Calculated properties

Compound	Symmetry	Method	Result
rhombohedral rubidium sodium nickel bromide (Rb2NaNiBr6)	R-3m	r2SCAN+U+rVV10	number of electrons in occupied 4p states per Rb atom 6.0; centroid of the occupied Rb 4p PDOS (E_F = 0) -9.33 eV; number of electrons in occupied 3d states per Ni atom 8.3; centroid of the occupied Ni 3d PDOS (E_F = 0) -3.40 eV; number of electrons in occupied 4p states per Br atom 5.6; centroid of the occupied Br 4p PDOS (E_F = 0) -1.39 eV
CsPb2HgBr8	P-1	r2SCAN+rVV10	number of electrons in occupied 5p states per Cs atom 6.0; centroid of the occupied Cs 5p PDOS (E_F = 0) -7.21 eV; number of electrons in occupied 6s states per Pb atom 2.0; centroid of the occupied Pb 6s PDOS (E_F = 0) -7.16 eV; number of electrons in occupied 6p states per Pb atom 1.4; number of electrons in occupied 5d states per Hg atom 10
orthorhombic Na2TbMoO4(PO4)	Ibca	r2SCAN	number of electrons in occupied 5d states per Tb atom 1.2; occupied Tb 5d band centre relative to the VBM -2.89 eV; number of electrons in occupied 4d states per Mo atom 3.4; occupied Mo 4d band centre relative to the VBM -3.22 eV; number of electrons in occupied 3p states per P atom 1.0; occupied P 3p band centre relative to the VBM -4.67 eV
tetragonal nickel tin boride (Ni5SnB)	P4/mmm	r2SCAN	number of electrons in occupied 2p states per B atom 2.9; centroid of the occupied B 2p PDOS (E_F = 0) -3.98 eV
Ba2BiSbO6	Fm-3m	r2SCAN	number of electrons in occupied 5s states per Sb atom 0.7; occupied Sb 5s band centre relative to the VBM -8.47 eV; number of electrons in occupied 5p states per Sb atom 1.1; occupied Sb 5p band centre relative to the VBM -5.19 eV; number of electrons in occupied 2p states per O atom 5.2; occupied O 2p band centre relative to the VBM -2.90 eV
triclinic C14H11ErN2O11	P-1	r2SCAN+rVV10	number of electrons in occupied 2p states per C atom 2.5; occupied C 2p band centre relative to the VBM -5.04 eV; number of electrons in occupied 2p states per O atom 4.8; occupied O 2p band centre relative to the VBM -3.07 eV
hexagonal GeNbS2	P63/mmc	r2SCAN	number of electrons in occupied 4s states per Ge atom 1.8; centroid of the occupied Ge 4s PDOS (E_F = 0) -7.41 eV; number of electrons in occupied 4p states per Ge atom 2.1; number of electrons in occupied 4d states per Nb atom 4.2; number of electrons in occupied 3p states per S atom 4.4; centroid of the occupied S 3p PDOS (E_F = 0) -3.82 eV
monoclinic sodium copper gold phosphide (Na4CuAuP2)	C2/m	r2SCAN	number of electrons in occupied 3d states per Cu atom 9.8; occupied Cu 3d band centre relative to the VBM -2.49 eV; number of electrons in occupied 5d states per Au atom 9.7; occupied Au 5d band centre relative to the VBM -4.57 eV; number of electrons in occupied 3p states per P atom 4.5; occupied P 3p band centre relative to the VBM -2.09 eV
monoclinic mercury arsenide (HgAs2)	C2/m	r2SCAN+rVV10	number of electrons in occupied 5d states per Hg atom 9.9; centroid of the occupied Hg 5d PDOS (E_F = 0) -7.33 eV; number of electrons in occupied 4s states per As atom 1.8; centroid of the occupied As 4s PDOS (E_F = 0) -10.85 eV; number of electrons in occupied 4p states per As atom 3.4; centroid of the occupied As 4p PDOS (E_F = 0) -3.66 eV
monoclinic Fe5Co2 intermetallic	C2/m	r2SCAN	number of electrons in occupied 3d states per Fe atom 6.8; centroid of the occupied Fe 3d PDOS (E_F = 0) -2.54 eV; number of electrons in occupied 3d states per Co atom 7.7; centroid of the occupied Co 3d PDOS (E_F = 0) -3.02 eV
cubic ytterbium dodecaboride	Fm-3m	r2SCAN	number of electrons in occupied 5d states per Yb atom 1.8; centroid of the occupied Yb 5d PDOS (E_F = 0) -5.49 eV; number of electrons in occupied 4f states per Yb atom 13.5; centroid of the occupied Yb 4f PDOS (E_F = 0) -0.55 eV; number of electrons in occupied 2p states per B atom 2.3; centroid of the occupied B 2p PDOS (E_F = 0) -4.61 eV
HfZr2Pd4P4	Pm	r2SCAN	number of electrons in occupied 5d states per Hf atom 3.0; centroid of the occupied Hf 5d PDOS (E_F = 0) -3.42 eV; number of electrons in occupied 4d states per Zr atom 3.1; centroid of the occupied Zr 4d PDOS (E_F = 0) -3.15 eV; number of electrons in occupied 4d states per Pd atom 9.2; centroid of the occupied Pd 4d PDOS (E_F = 0) -3.96 eV
triclinic C8H7N3O3S	P-1	r2SCAN+rVV10	number of electrons in occupied 2p states per N atom 2.9; occupied N 2p band centre relative to the VBM -5.19 eV; number of electrons in occupied 3p states per S atom 1.5; occupied S 3p band centre relative to the VBM -7.38 eV
monoclinic sodium actinium bismuth selenide (Na3AcBi2Se6)	C2/m	r2SCAN+rVV10	number of electrons in occupied 4p states per Se atom 4.8; occupied Se 4p band centre relative to the VBM -1.52 eV
Ba2RuNbO6	Fm-3m	r2SCAN	number of electrons in occupied 5p states per Ba atom 5.9; centroid of the occupied Ba 5p PDOS (E_F = 0) -12.40 eV; number of electrons in occupied 4d states per Ru atom 6.2; centroid of the occupied Ru 4d PDOS (E_F = 0) -2.93 eV; number of electrons in occupied 4d states per Nb atom 2.7; centroid of the occupied Nb 4d PDOS (E_F = 0) -5.37 eV
tetragonal LaRu2GeAs	I4mm	r2SCAN	number of electrons in occupied 5d states per La atom 2.0; centroid of the occupied La 5d PDOS (E_F = 0) -2.83 eV; number of electrons in occupied 4f states per La atom 0.2; centroid of the occupied La 4f PDOS (E_F = 0) -1.96 eV; number of electrons in occupied 4d states per Ru atom 7.4; centroid of the occupied Ru 4d PDOS (E_F = 0) -2.49 eV